Formula	Symmetry	Case	Functional	Remark	Unpaired-electron count n<sub>unp</sub> at a net charge of +3	Unpaired-electron count n<sub>unp</sub> at a net charge of +1	Unpaired-electron count n<sub>unp</sub> at a net charge of 0	Unpaired-electron count n<sub>unp</sub> at a net charge of -1
Ca3HfZr2N6	C2/m	C on N's site, site 4i at 0.17 0 0.06	r²SCAN with HSE06 band edges	further charges may be stable	0.00	2	1	0.00